1. orthorhombic HoSCl (Pmmn): HSE06 hybrid DFT (remark: 4f levels left out) calculated band gap 3.82 eV
2. trigonal ordered Cs1.5K0.5CoCl4 (P-3m1): HSE06 hybrid DFT calculated band gap 4.63 eV
3. tetragonal Ag2MgSiTe4 (I-42m): M08-SO calculated band gap 3.01 eV
4. orthorhombic Ga4Rh3Ni (Fmmm): r2SCAN meta-GGA calculated band gap 0.00 eV
5. orthorhombic Zr2BeSrN4 (Cmcm): HSE06 hybrid DFT calculated band gap 1.47 eV
6. monoclinic TbPmTl2Se4 (P2/m): HSE06 hybrid DFT (remark: 4f levels left out) calculated band gap 1.62 eV
7. rhombohedral ordered Ta0.25Nb0.75S2 (R-3m): HSE06+D3(BJ) calculated band gap 0.00 eV
8. orthorhombic PaCr2ZnO8 (F222): r²SCAN+U calculated band gap 0.57 eV
9. rhombohedral In2GaNaCl6 (R-3): r2SCAN meta-GGA calculated band gap 2.63 eV
10. cubic calcium pyroantimonate (Ca2Sb2O7) (Fd-3m): GW (G₀W₀@r²SCAN) calculated band gap 2.22 eV; vs observed: Ca2Sb2O7 (Imma): band gap = 4.02 eV
11. fluorite-type PtSn2 (Fm-3m): r2SCAN meta-GGA calculated band gap 0.00 eV
12. tetragonal Ba5Sb2OSe (P4/mmm): HSE06 hybrid DFT calculated band gap 1.14 eV